rock-salt rubidium chloride (Fm-3m) | vdW-DF2 | conventional cell volume 297.4 Å³ | number of formula units Z 4
TiSiS4 (P-4m2) | PBE+D3(BJ) | unit cell volume 129.0 Å³ | number of formula units Z 1
MnCo2Fe8 (C2/m) | MEAM (force field) | volume of the unit cell 257.1 Å³ | number of atoms in the cell 22
Ac2Hg2InGa5 (P-4m2) | DFT (r2SCAN) | unit-cell volume 234.4 Å³ | number of formula units Z 1
CsUF6 (caesium hexafluorouranate(V)) (R-3) | hybrid DFT (HSE06) | unit cell volume (hexagonal axes) 510.9 Å³ | number of formula units Z 3 | volume per atom 21.29 Å³
LaMg2Te3F (P-6m2) | DFT-PBEsol | unit-cell volume 173.3 Å³ | number of atoms in the cell 7 | volume per atom 24.75 Å³
GaCrV2O6 (gallium chromium vanadium oxide) (R3) | r2SCAN+U | cell volume V (hexagonal axes) 298.2 Å³ | number of atoms in the cell 30
TiPtNiAl3 (Amm2) | DFT-PBEsol | unit cell volume (12 atoms) 167.3 Å³
SnPbTi2O6 (tin lead titanium oxide) (I4mm) | PET-OMAD-S+D3(BJ) (machine-learned potential) (remark: doubtful: it relaxed to a cell whose proportions differ from the given one's by over 8%) | unit cell volume (20 atoms) 243.3 Å³ | volume per atom 12.16 Å³
SnHg3S4 (tin mercury sulfide) (P-43m) | PET-OMAD-S+D3(BJ) (machine-learned potential) | cell volume 210.4 Å³ | number of formula units Z 1 | volume per atom 26.30 Å³
Sr2Ba2LiB3N6 (Fmmm) | DFT (r2SCAN) | cell volume (Z = 4) 891.9 Å³
FeVF6 (iron vanadium fluoride) (R-3) | DFT (r2SCAN) | cell volume V (hexagonal axes) 303.6 Å³ | number of atoms in the cell 24
SnSi4C5 (I-4) | PET-OMAD-S (machine-learned potential) | unit cell volume 225.4 Å³ | number of formula units Z 2
Hf4Cd2O (hafnium cadmium oxide) (C2/m) | DFT (r2SCAN) | unit-cell volume (14 atoms) 261.7 Å³
CdZn2O3 (cadmium zinc oxide) (Fmmm) | MACE-MPA-0 (machine-learned potential) | volume of the conventional unit cell 275.1 Å³ | number of formula units Z 4
intermetallic PdNiAl3 (P3m1) | PET-OMat-S (machine-learned potential) | unit cell volume 75.12 Å³ | number of formula units Z 1